[DFT-PBE] GaAlNAs (P3m1, no. 156): volume of the conventional unit cell (Z = 1) = 66.74 Å³
[PET-OMAD-S (machine-learned potential)] Cd5S3Se2 (R3m, no. 160): cell volume V (hexagonal axes) = 781.5 Å³, number of formula units Z = 3, volume per atom = 26.05 Å³
[r2SCAN+rVV10] K2AuBi (Cmcm): volume of the conventional unit cell (Z = 4) = 550.6 Å³
[r2SCAN+rVV10] 1T-tantalum diselenide (P-3m1, no. 164): volume of the conventional unit cell = 66.95 Å³, number of formula units Z = 1, volume per atom = 22.32 Å³
[MACE-MPA-0 (machine-learned potential)] MgHgSe2 (I-42d, no. 122): unit cell volume = 464.4 Å³, number of formula units Z = 4
[DFT-PBEsol] Ba2PbO4 (Pbam): conventional cell volume = 245.5 Å³, number of formula units Z = 2
[PET-OMat-S (machine-learned potential)] dolomite CaMgC2O6 (R-3): unit cell volume (hexagonal axes, 30 atoms) = 331.7 Å³
[DFT-PBEsol] ZnInSiN3 (Cc): unit cell volume = 283.1 Å³, number of atoms in the cell = 24
[DFT-r2SCAN] Ni20As17Te8 (P-3m1, no. 164): unit cell volume (45 atoms) = 774.5 Å³, volume per atom = 17.21 Å³
[SevenNet-0 (machine-learned potential)] Pb2SbNbO6 (Amm2, no. 38): unit-cell volume = 336.2 Å³, number of atoms in the cell = 20
[BEEF-vdW] ZrTa3 (Fm-3m, no. 225): conventional cell volume (16 atoms) = 308.9 Å³
[rev-vdW-DF2] As5SbS4Te5 (P3m1, no. 156): volume of the conventional unit cell = 375.6 Å³, number of formula units Z = 1, volume per atom = 25.04 Å³
[DFT-HSE06] zinc silicate (I-42m, no. 121): unit-cell volume (14 atoms) = 174.2 Å³, volume per atom = 12.44 Å³
[HISS] Al5WCo4 (P4/mmm): unit-cell volume (Z = 1) = 116.8 Å³, volume per atom = 11.68 Å³
[DFT-r2SCAN] NbMoB (Cmcm, no. 63): volume of the unit cell (Z = 4) = 155.0 Å³
[DFT-PBEsol] Sc2AlGaO6 (R3, no. 146): volume of the conventional unit cell (hexagonal axes, 30 atoms) = 309.9 Å³, volume per atom = 10.33 Å³
[DFT (LDA)] Ag2InGaSe4 (I-42m, no. 121): unit cell volume = 399.4 Å³, number of atoms in the cell = 16
[DFT-r2SCAN] V2MoRe (F-43m): volume of the conventional unit cell = 226.2 Å³, number of formula units Z = 4
[MACE-MPA-0 (machine-learned potential)] KS3Cl (R3m, no. 160): cell volume (hexagonal axes, 15 atoms) = 459.6 Å³
[r2SCAN+D3(BJ)] zinc telluride (R-3m, no. 166): cell volume V (hexagonal axes) = 333.6 Å³, number of formula units Z = 6
[r2SCAN+rVV10] Mg3Sb2As4 (C2/m): conventional cell volume = 482.6 Å³, number of atoms in the cell = 18
[PET-OMAD-S (machine-learned potential)] ordered Mg0.5Zn0.5O (P3m1, no. 156): cell volume V (4 atoms) = 47.44 Å³
[r2SCAN+U] Sr3GdCoO6 (R-3c, no. 167): unit cell volume (hexagonal axes, Z = 6) = 918.1 Å³, volume per atom = 13.91 Å³
[DFT (LDA)] NiPt3S4 (Fmmm): volume of the conventional unit cell (Z = 4) = 552.4 Å³
[DFT-PBEsol] antiperovskite La3AlN (Pm-3m, no. 221): unit-cell volume (5 atoms) = 126.9 Å³
[r2SCAN+rVV10] Cu2CrS4 (P-42m): unit cell volume = 139.0 Å³, number of formula units Z = 1, volume per atom = 19.85 Å³
[DFT-r2SCAN] Na3Zr6N8 (P-3m1): unit cell volume (Z = 1) = 233.8 Å³
[DFT-r2SCAN] AuW23N48 (P1, no. 1): volume of the unit cell = 1453 Å³, number of atoms in the cell = 72
[DFT-r2SCAN] Ti3SnO (Pm-3m): conventional cell volume (5 atoms) = 74.45 Å³
[DFT-PBE] La6ZnInC2 (P4/mmm, no. 123): conventional cell volume = 286.8 Å³, number of formula units Z = 1, volume per atom = 28.68 Å³
[DFT-HSE06] Sc4InGaN6 (P2/m): conventional cell volume = 134.3 Å³, number of formula units Z = 1
[r2SCAN+D3(BJ)] carbon ditelluride (Ibam, no. 72): unit cell volume (Z = 4) = 413.0 Å³